Simulation summary

Compound & Symmetry & Case & expt. & Method & Remark & E_f [eV per atom] \\
\hline
BaGe₀.₃₇₅Si₀.₆₂₅O₃ & P2₁2₁2₁ & disordered solid solution & - & r²SCAN & - & -2.95 \\
Pb₂HF₁₀P & P1̄ & - & - & r2SCAN+rVV10 & - & -2.63 \\
MgSc₃Fe₂ intermetallic & P4/mmm & - & - & r2SCAN-L & doubtful: it includes the strain energy of another functional's geometry & -0.06 \\
C7H6N4NiS2 & P21/c & - & - & r2SCAN+rVV10 & - & 0.02 \\
Sn₂S₃Te & P3̄m1 & - & - & optPBE-vdW & - & -0.37 \\
copper zinc vanadium oxide CuZnV₂O₆ & C2/c & - & - & r2SCAN+U & - & -1.97 \\
Hf5ZrRh4 & P4/mmm & - & - & optB88-vdW & doubtful: it includes the strain energy of another functional's geometry & -0.72 \\
La₂Pt₄InAl₃ intermetallic & P4̄m2 & - & - & r²SCAN & - & -1.12 \\
strontium magnesium fluoride SrMgF₄ & P2₁ & - & - & MS2 & - & -3.71 \\
Ra2Lu(BO3)2Cl & P21/m & - & - & r²SCAN & - & -3.13 \\
Ca2Mg2CuSe5 & Imm2 & - & - & revTPSS & doubtful: it includes the strain energy of another functional's geometry & -1.30 \\
α-Co₂Si & - & - & formation enthalpy -27.6 kcal/mol (Co2Si type, orthorhombic) & r2SCAN+D4 & - & -0.35 \\
MnCuGaAl intermetallic & Pmmm & - & - & r²SCAN & - & -0.22 \\
InB₃Sb₂As₂ & Cm & - & - & PBEsol & - & 0.38 \\
BaBC7 & Amm2 & - & - & r²SCAN & - & -0.17 \\
ytterbium nickel germanide YbNi₂Ge₂ & I4/mmm & - & - & r²SCAN & doubtful & -0.63 \\
aluminum gallium telluride AlGaTe₃ & Pmm2 & - & - & PET-OMAD-S (machine-learned potential) & - & -0.31 \\
La₂CuAl₇ intermetallic & P4mm & - & - & r²SCAN & - & -0.46 \\
Si₂O₃F₂ & R3̄m & - & - & r²SCAN & - & -3.17 \\
barium neodymium manganese oxide BaNd₂MnO₅ & I4/mcm & - & - & r2SCAN+U & - & -3.15 \\
LaY₂Ni intermetallic & Pnma & - & - & r²SCAN & - & -0.19 \\
hafnium titanium silicide HfTi₂Si₃ & C2 & - & - & MS-PBEl & doubtful: it includes the strain energy of another functional's geometry & -0.71 \\
Pu₄Cl₅F₄ & I4/m & - & - & r2SCAN+U & - & -3.07 \\
barium strontium calcium selenide BaSrCa₂Se₈ & P422 & - & - & SevenNet-l3i5 (machine-learned potential) & - & -1.33 \\
chromium gallium carbide Cr₂GaC & P6₃/mmc & - & - & rVV10 & - & -0.05 \\
Na₄H₄TeS₃ & Cm & - & - & MACE-MPA-0+D3(BJ) (machine-learned potential) & - & -0.56 \\
La₆NiIn₂ intermetallic & P6̄2m & - & - & r²SCAN & - & -0.39 \\
HfNiCuAl & F-43m & - & - & RPA@r2SCAN & - & -0.48 \\
YScMgAg intermetallic & P4mm & - & - & r²SCAN & - & -0.17 \\
Th₂COTe & I4̄m2 & - & - & r²SCAN & - & -2.04 \\
Zr2Sn2S7Se & Pm & sheet, 1 layer & - & r2SCAN+D3(BJ) & - & -1.08 \\
C₁₁H₉F₃N₂O₃ & P1̄ & - & - & r2SCAN+rVV10 & - & -0.38 \\